Computed values

Li5TcN4 in Pmmn by r²SCAN → hole mass (along b) 1.6 m_e, hole mass (along a) 1.8 m_e, hole mass (along c) 5.3 m_e
Ag3B6O10I in Pnma by r²SCAN → energy above hull 0.0 meV/atom, cohesive energy 5.78 eV/atom, density 4.26 g/cm³, formation energy with spin-orbit coupling -2.009 eV/atom
YInO2 in R-3m by r2SCAN+rVV10 → net magnetic moment 0.00 μB/atom
C8H18N3S3V in P21 by r2SCAN+rVV10 → mean Bader charge (N) -0.80 e, mean Bader charge (H) 0.04 e, mean Bader charge (V) 1.72 e, mean Bader charge (C) 0.16 e, mean Bader charge (S) -0.46 e
BiBO3 in P21/c, point defect Be_B by r2SCAN with HSE06 band edges (remark: further charges may be stable) → emission width at 300 K (electron capture at charge 0) 0.72 eV
Rb3Mn2I8 in R-3m by r2SCAN+U+rVV10 → nearest neighbours (Mn–I) 2.64 Å, nearest neighbours (Rb–I) 3.49 Å
BaMo3O10 in P21/c, point defect V_O, site 4e at 0.11 0.61 0.66 by r2SCAN with HSE06 band edges (remark: further charges may be stable) → zero phonon line (hole capture at charge +1) 2.87 eV, relaxation energy (hole capture at charge +1) 0.87 eV, mean phonon energy (hole capture at charge +1) 79 meV, classical barrier to nonradiative capture (hole capture at charge +1) 1.15 eV, emission peak if radiative (hole capture at charge +1) 2.00 eV, emission width at 300 K (hole capture at charge +1) 0.65 eV
Ba2BeP2 in Ibam by r2SCAN+rVV10 → nearest neighbours (Be–P) 2.33 Å, nearest neighbours (Ba–Be) 3.12 Å
Zr3NiPt2Zn2Al in Amm2 by r²SCAN → permittivity at 633 nm (ε1) -1.3, permittivity at 633 nm (ε2) 29
ikunolite (Bi4S3) by r2SCAN+D4 → net magnetic moment 0.00 μB/atom
NaPd3B in P6/mmm by GGA-PBEsol (remark: without LO-TO splitting) → highest zone-center phonon frequency 609 cm-1
ScNbO4 in C2/c by r²SCAN → electron Frohlich coupling 3.37, electron polaron binding 264 meV, electron polaron mass 4.9 m_e, mean longitudinal polar phonon 74 meV